Simulation summary

When K₂HF [P4/mmm, No. 123] is calculated with HSE (remark: doubtful: it includes the strain energy of another functional's geometry), the E_mix (ref. KF and KH, both Fm3̄m) is 7.511 meV/atom.